Compound  Space group  Case  Method  Remark  Result  experiment
CaFe₂HfO₆  R3, no. 146  -  HSE06+BSE  not the ground state  binding energy of the lowest direct exciton 0.676 eV; energy of the lowest bright exciton 3.610 eV; refractive index at 589 nm with excitons 2.233  -
aragonite-type PbCO₃  -  vacant oxygen site, site 8d at 0.09 0.04 0.82  DD-RSH-CAM  further charges may be stable  transition level above valence band (+2/0) 3.58 eV; transition level below conduction band (+2/0) 2.33 eV  -
SrAg₅Al₇  Imm2, no. 44  -  r2SCAN  -  states at the Fermi level 0.24 per eV per atom  -
PtIn3Ga3Ge2  P-62m  -  r2SCAN  -  permittivity at 633 nm (ε1) -25; permittivity at 633 nm (ε2) 35  -
AgIn₅Se₈  P4̄2m, no. 111  -  HSE06+SOC  -  undoped conductivity over relaxation time (900 K) 0.0077 ×10¹⁸ per Ω m s  -
CrAuAl₂  P4/mmm, no. 123  -  r2SCAN  -  elastic constant (C11) 221 GPa; elastic constant (C12) 95.0 GPa; elastic constant (C13) 79.5 GPa; elastic constant (C33) 171 GPa; elastic constant (C44) 72.6 GPa; elastic constant (C66) 102 GPa  -
BaV₂PdO₈  P3̄, no. 147  -  PBEsol  -  lowest optical phonon at the zone centre (negative if imaginary) 70.71 cm⁻¹; mean electronic relative permittivity 5.704; long-wavelength refractive index (mean over directions) 2.388; birefringence (extraordinary less ordinary index) -0.293  -
Ca₄SnS₅  I4, no. 79  at 600 K  r2SCAN  -  frequency below which heat is carried in 100 nm grains (50%) 111 cm-1; frequency below which heat is carried in 100 nm grains (90%) 230 cm-1  -
Ca₁₀(AsO₄)₆Se  P3̄, no. 147  -  r2SCAN  -  rms displacement at 298 K (Ca, c) 0.090 Å; rms displacement at 298 K (Ca, perpendicular to c) 0.101 Å; rms displacement at 298 K (As, c) 0.078 Å; rms displacement at 298 K (As, perpendicular to c) 0.078 Å; rms displacement at 298 K (O, c) 0.111 Å; rms displacement at 298 K (O, perpendicular to c) 0.118 Å  -
La₃Rh₇Pt₂  R3̄m, no. 166  -  r2SCAN  -  permittivity at 633 nm (ε1) -8.6; permittivity at 633 nm (ε2) 27  -
Rb₂MnCl₅Br  I4mm, no. 107  -  HSE06  -  largest spin moment on one atom 3.292 μB  -
ordered CdSnSb₁.₅As₀.₅  C2, no. 5  -  r2SCAN+rVV10  -  states at the Fermi level per eV per atom of its element (As 4p) 0.003  -
ordered LiZnIn₀.₅Ga₂.₅As₄  Pmm2, no. 25  -  r2SCAN+rVV10  -  volume 21.2 Å³/atom  -
Ce2SeCl2F2  R-3m  -  HSE06  -  calculated layer band gap 3.74 eV  -
Au₄Sn  I4/m, no. 87  -  MACE-MPA-0 (machine-learned potential)  -  formation energy -0.05 eV/atom  -
gamma-Ca₂SiO₄  Pnma, no. 62  gap: HSE06, wavelength: 589, thickness: 500  an independent-particle absorption spectrum (r2SCAN, shifted to HSE06's gap)  -  calculated height of the onset of absorption above the band gap 0.58 eV; refractive index at 589 nm 1.67; birefringence at 589 nm 0.008  refractive index 1.642 (γ (olivine type), at 589 nm, least principal value), size of the birefringence 0.012 (γ)
SrRuGa  P4/nmm, no. 129  -  PBEsol  without LO-TO splitting  highest zone-center phonon frequency 248 cm-1  -
ordered Cd₀.₆Hg₀.₄S₀.₈Te₀.₂  Imm2, no. 44  -  HSE06  -  volume 27.4 Å³/atom  -
Mo₂C  P3̄1m, no. 162  dilute tantalum incorporated on the molybdenum sublattice  r2SCAN  -  heat of solution at saturation 0.13 eV; change of volume 1.9 Å³ per solute atom  -
Sb₂₀S₃F₅₄  P1, no. 1  -  r2SCAN+rVV10  -  formation energy -2.35 eV/atom  -
ScAlCO  R-3m  start: r²SCAN  GW (G₀W₀@r2SCAN)  -  calculated band gap 1.54 eV  -
LaLi₂Au₃  P4/mmm, no. 123  -  PBEsol  -  volume 18.2 Å³/atom  -
NaCoHP₂O₇  P1, no. 1  -  HSE06  -  calculated band gap 5.03 eV  -
ZnGa₃  P6̄m2, no. 187  on the lattice of ZnAl3  HISS  -  lowest optical phonon at the zone centre (negative if imaginary) -37.96 cm⁻¹  -